Computed values

When Co<sub>5</sub>Ni<sub>3</sub> (I-4m2) is calculated with MACE-MPA-0 (machine-learned potential), the unit cell volume (16 atoms) is 175.3 Å³.
When InCrO3 (R3c) is calculated with r2SCAN+U, the volume of the unit cell (hexagonal axes, 30 atoms) is 330.3 Å³.
We ran DFT (r2SCAN) on Zr<sub>2</sub>TcIn (P4/mmm) and found that its cell volume is 79.76 Å³, its number of formula units Z is 1 and its volume per atom is 19.94 Å³.
We ran DFT (r2SCAN) on Nb<sub>5</sub>C<sub>6</sub> (Cmmm) and found that its volume of the unit cell is 263.8 Å³ and its number of atoms in the cell is 22.
We ran DFT (r2SCAN) on Ca<sub>2</sub>SnPF<sub>3</sub> (P-3m1) and found that its unit cell volume is 261.0 Å³, its number of atoms in the cell is 14 and its volume per atom is 18.64 Å³.
When Ti<sub>4</sub>MoGa (P4/mcc) is calculated with MACE-MPA-0 (machine-learned potential), the conventional cell volume is 205.2 Å³, the number of atoms in the cell is 12 and the volume per atom is 17.10 Å³.
When Ca<sub>4</sub>Fe<sub>2</sub>Al<sub>2</sub>O<sub>11</sub> (I4/m) is calculated with DFT (r2SCAN), the conventional cell volume (38 atoms) is 411.2 Å³.
We ran PET-OMat-S (machine-learned potential) on PdNi<sub>2</sub>B (Cmcm) and found that its cell volume (16 atoms) is 168.2 Å³.
When ordered Ge<sub>0.25</sub>Si<sub>0.75</sub>O<sub>2</sub> (Fmm2) is calculated with PET-MAD-S 1.6 (machine-learned potential), the conventional cell volume (48 atoms) is 878.1 Å³.
We ran DFT (r2SCAN) on KLaNb<sub>4</sub>O<sub>12</sub> (Amm2) and found that its volume of the conventional unit cell is 496.8 Å³ and its number of atoms in the cell is 36.
When K2MgWO2(PO4)2 (P1) is calculated with DFT (r2SCAN), the unit cell volume is 904.3 Å³ and the number of atoms in the cell is 64.
We ran MACE-MPA-0 (machine-learned potential) on Ta5Pt (Cmmm) and found that its volume of the unit cell is 213.3 Å³ and its number of formula units Z is 2.